According to HSE06 + spin-orbit coupling, the calcium magnesium antimonide Ca₂MgSb₂ [Cmc2₁] has an intrinsic a-axis conductivity per unit relaxation time (σ_a/τ) at T = 600 K of 0.0012 ×10¹⁸ per Ω m s, an intrinsic a-axis conductivity per unit relaxation time (σ_a/τ) at T = 900 K of 0.036 ×10¹⁸ per Ω m s, an intrinsic b-axis conductivity normalised by the relaxation time τ at 600 K of 0.00044 ×10¹⁸ per Ω m s, an intrinsic b-axis conductivity normalised by the relaxation time τ at 900 K of 0.013 ×10¹⁸ per Ω m s, an intrinsic c-axis conductivity per unit relaxation time (σ_c/τ) at T = 600 K of 0.00076 ×10¹⁸ per Ω m s and an intrinsic c-axis conductivity per unit relaxation time (σ_c/τ) at T = 900 K of 0.020 ×10¹⁸ per Ω m s.
According to r2SCAN + spin-orbit coupling, AuGeP [C2] (remark: The undoped crystal's own electrons and holes change the coefficient by 10 μV/K or more up to 10¹⁸ per cm³ at 600 K and up to 10¹⁹ at 900 K, and the second set's often at heavier doping and lower temperature too. Those values hang on the gap, and on giving electrons and holes the same relaxation time. r2SCAN usually makes a gap too narrow. HSE06 gives these bands a gap of 0.57 eV) has a ratio of electrical conductivity to relaxation time along the highest-conductivity axis at 300 K without doping of 0.0020 ×10¹⁸ per Ω m s, a ratio of electrical conductivity to relaxation time along the highest-conductivity axis at 600 K without doping of 0.26 ×10¹⁸ per Ω m s, a ratio of electrical conductivity to relaxation time along the highest-conductivity axis at 900 K without doping of 1.9 ×10¹⁸ per Ω m s, an undoped electrical conductivity normalised by relaxation time τ (second principal axis, 300 K) of 0.00075 ×10¹⁸ per Ω m s, an undoped electrical conductivity normalised by relaxation time τ (second principal axis, 600 K) of 0.10 ×10¹⁸ per Ω m s and an undoped electrical conductivity normalised by relaxation time τ (second principal axis, 900 K) of 0.75 ×10¹⁸ per Ω m s.
At the HSE06 + spin-orbit coupling level, Cd₂Sn₂Sb₃P [C2] shows an electrical conductivity per relaxation time σ/τ of the undoped material at 300 K of 0.0044 ×10¹⁸ per Ω m s, an electrical conductivity per relaxation time σ/τ of the undoped material at 600 K of 0.15 ×10¹⁸ per Ω m s and an electrical conductivity per relaxation time σ/τ of the undoped material at 900 K of 0.60 ×10¹⁸ per Ω m s.
According to HSE06 + spin-orbit coupling, the barium silver hafnium selenide Ba₂Ag₂HfSe₅ [C2/m] has an electrical conductivity per relaxation time σ/τ of the undoped material at 600 K of 0.0010 ×10¹⁸ per Ω m s and an electrical conductivity per relaxation time σ/τ of the undoped material at 900 K of 0.029 ×10¹⁸ per Ω m s.
According to r2SCAN + spin-orbit coupling, gamma-palladium(II) chloride (remark: The undoped crystal's own electrons and holes change the coefficient by 10 μV/K or more up to 10¹⁸ per cm³ at 600 K and up to 10¹⁹ at 900 K, and the second set's often at heavier doping and lower temperature too. Those values, of which some even have their sign reversed, hang on the gap, and on giving electrons and holes the same relaxation time. r2SCAN usually makes a gap too narrow. HSE06 gives these bands a gap of 2.08 eV) has an electrical conductivity per relaxation time σ/τ of the undoped material at 600 K of 0.0038 ×10¹⁸ per Ω m s and an electrical conductivity per relaxation time σ/τ of the undoped material at 900 K of 0.092 ×10¹⁸ per Ω m s.
At the r2SCAN + spin-orbit coupling level, P-copper tungsten sulfide shows an electrical conductivity per relaxation time σ/τ of the undoped material at 900 K of 0.0016 ×10¹⁸ per Ω m s.
At the r2SCAN + spin-orbit coupling level, the barium gold phosphide BaAuP [P6₃/mmc] (remark: The undoped crystal's own electrons and holes change the coefficient by 10 μV/K or more up to 10²⁰ per cm³ at 300 K, up to 10²⁰ at 600 K and up to 10²⁰ at 900 K, and the second set's often at heavier doping and lower temperature too. Those values, of which some even have their sign reversed, hang on the overlap, and on giving electrons and holes the same relaxation time. r2SCAN can close a real gap) shows an intrinsic a-axis conductivity per unit relaxation time (σ_a/τ) at T = 300 K of 28 ×10¹⁸ per Ω m s, an intrinsic a-axis conductivity per unit relaxation time (σ_a/τ) at T = 600 K of 32 ×10¹⁸ per Ω m s, an intrinsic a-axis conductivity per unit relaxation time (σ_a/τ) at T = 900 K of 39 ×10¹⁸ per Ω m s, an intrinsic c-axis conductivity per unit relaxation time (σ_c/τ) at T = 300 K of 9.2 ×10¹⁸ per Ω m s, an intrinsic c-axis conductivity per unit relaxation time (σ_c/τ) at T = 600 K of 9.6 ×10¹⁸ per Ω m s and an intrinsic c-axis conductivity per unit relaxation time (σ_c/τ) at T = 900 K of 10 ×10¹⁸ per Ω m s.
At the HSE06 + spin-orbit coupling level, Te3Se4 [C2/m] shows an undoped electrical conductivity over relaxation time along the third principal axis at 300 K of 44 ×10¹⁸ per Ω m s, an undoped electrical conductivity over relaxation time along the third principal axis at 600 K of 43 ×10¹⁸ per Ω m s and an undoped electrical conductivity over relaxation time along the third principal axis at 900 K of 41 ×10¹⁸ per Ω m s.
According to r2SCAN + spin-orbit coupling, the yttrium silver selenide YAgSe₂ [P2₁2₁2₁] has an electrical conductivity per relaxation time σ/τ of the undoped material at 900 K of 0.00038 ×10¹⁸ per Ω m s.
At the HSE06 + spin-orbit coupling level, the calcium tin telluride Ca₂SnTe₃ [Immm] shows an electrical conductivity per relaxation time σ/τ of the undoped material at 900 K of 0.0035 ×10¹⁸ per Ω m s.
According to r2SCAN + spin-orbit coupling, Sb₄Se₃S₃ [Pmc2₁] (remark: The undoped crystal's own electrons and holes change the coefficient by 10 μV/K or more up to 10¹⁸ per cm³ at 900 K, and the second set's often at heavier doping and lower temperature too. Those values hang on the gap, and on giving electrons and holes the same relaxation time. r2SCAN usually makes a gap too narrow. HSE06 gives these bands a gap of 1.40 eV) has an intrinsic a-axis conductivity per unit relaxation time (σ_a/τ) at T = 600 K of 0.00060 ×10¹⁸ per Ω m s, an intrinsic a-axis conductivity per unit relaxation time (σ_a/τ) at T = 900 K of 0.036 ×10¹⁸ per Ω m s, an intrinsic b-axis conductivity normalised by the relaxation time τ at 600 K of 0.00020 ×10¹⁸ per Ω m s, an intrinsic b-axis conductivity normalised by the relaxation time τ at 900 K of 0.011 ×10¹⁸ per Ω m s, an intrinsic c-axis conductivity per unit relaxation time (σ_c/τ) at T = 600 K of 2.5e-05 ×10¹⁸ per Ω m s and an intrinsic c-axis conductivity per unit relaxation time (σ_c/τ) at T = 900 K of 0.0015 ×10¹⁸ per Ω m s.
According to HSE06 + spin-orbit coupling, the tungsten molybdenum selenide WMoSe₄ [Cmm2] has an intrinsic a-axis conductivity per unit relaxation time (σ_a/τ) at T = 900 K of 0.0015 ×10¹⁸ per Ω m s, an intrinsic b-axis conductivity normalised by the relaxation time τ at 900 K of 0.0012 ×10¹⁸ per Ω m s and an intrinsic c-axis conductivity per unit relaxation time (σ_c/τ) at T = 900 K of 0.0015 ×10¹⁸ per Ω m s.
At the r2SCAN + spin-orbit coupling level, the yttrium copper zinc arsenide YCuZnAs₂ [P3m1] (remark: The undoped crystal's own electrons and holes change the coefficient by 10 μV/K or more up to 10¹⁸ per cm³ at 300 K, up to 10¹⁹ at 600 K and up to 10²⁰ at 900 K, and the second set's often at heavier doping and lower temperature too. Those values hang on the gap, and on giving electrons and holes the same relaxation time. r2SCAN usually makes a gap too narrow. HSE06 gives these bands a gap of 0.37 eV) shows an intrinsic a-axis conductivity per unit relaxation time (σ_a/τ) at T = 300 K of 0.15 ×10¹⁸ per Ω m s, an intrinsic a-axis conductivity per unit relaxation time (σ_a/τ) at T = 600 K of 1.5 ×10¹⁸ per Ω m s, an intrinsic a-axis conductivity per unit relaxation time (σ_a/τ) at T = 900 K of 4.7 ×10¹⁸ per Ω m s, an intrinsic c-axis conductivity per unit relaxation time (σ_c/τ) at T = 300 K of 0.088 ×10¹⁸ per Ω m s, an intrinsic c-axis conductivity per unit relaxation time (σ_c/τ) at T = 600 K of 0.93 ×10¹⁸ per Ω m s and an intrinsic c-axis conductivity per unit relaxation time (σ_c/τ) at T = 900 K of 2.9 ×10¹⁸ per Ω m s.
At the HSE06 + spin-orbit coupling level, Ba₅Sb₂O₂ [P4/mmm] shows an intrinsic a-axis conductivity per unit relaxation time (σ_a/τ) at T = 600 K of 0.0028 ×10¹⁸ per Ω m s, an intrinsic a-axis conductivity per unit relaxation time (σ_a/τ) at T = 900 K of 0.046 ×10¹⁸ per Ω m s, an intrinsic c-axis conductivity per unit relaxation time (σ_c/τ) at T = 600 K of 0.0037 ×10¹⁸ per Ω m s and an intrinsic c-axis conductivity per unit relaxation time (σ_c/τ) at T = 900 K of 0.066 ×10¹⁸ per Ω m s.
At the r2SCAN + spin-orbit coupling level, the calcium platinum oxide Ca₂PtO₄ [Pbam] (remark: The undoped crystal's own electrons and holes change the coefficient by 10 μV/K or more up to 10¹⁸ per cm³ at 900 K, and the second set's often at heavier doping and lower temperature too. Those values hang on the gap, and on giving electrons and holes the same relaxation time. r2SCAN usually makes a gap too narrow. HSE06 gives these bands a gap of 2.85 eV) shows an electrical conductivity per relaxation time σ/τ of the undoped material at 900 K of 0.0020 ×10¹⁸ per Ω m s.
At the HSE06 + spin-orbit coupling level, Ag₅PTe₂S₄ [Amm2] shows an electrical conductivity per relaxation time σ/τ of the undoped material at 300 K of 1.3 ×10¹⁸ per Ω m s, an electrical conductivity per relaxation time σ/τ of the undoped material at 600 K of 11 ×10¹⁸ per Ω m s and an electrical conductivity per relaxation time σ/τ of the undoped material at 900 K of 25 ×10¹⁸ per Ω m s.